compound  space group  case  theory  number of unpaired non-4f electrons (q = +1)  number of unpaired non-4f electrons (q = 0)  number of unpaired non-4f electrons (q = -2)
rhombohedral ordered Ga<sub>0.25</sub>Al<sub>1.75</sub>O<sub>3</sub>  R-3, #148  dysprosium atom occupying a gallium lattice site  r2SCAN with HSE06 band edges  1  0.00  0.00